First-principles data

Within r2SCAN+rVV10 with HSE06 band edges, the cubic NiAl (110)/tetragonal LaOF (101) interface (remark: this method failed a lab check: a barrier's change between two metals on one substrate) is found to have an n-type Schottky barrier of 2.99 eV and a p-type Schottky barrier of 3.40 eV. Within r2SCAN+rVV10 with HSE06 band edges, orthorhombic InPO4 (112) covered by cubic NaCl (110) is found to have a valence band discontinuity ΔE_v (positive if higher in NaCl) of -0.332 eV and a conduction band discontinuity ΔE_c (positive if higher in NaCl) of 1.83 eV. Within HSE06+BSE, rhombohedral CsZn2BO3Cl2 (R32) is found to have an E_b (lowest direct exciton) of 1.078 eV, a spectral position of the lowest-energy bright exciton of 4.936 eV and an index of refraction at 589 nm (excitons included) of 1.680. Ruddlesden–Popper Cs2SnI2Cl2 was studied in r2SCAN+rVV10, where its volume per atom equals 41.5 A^3/atom.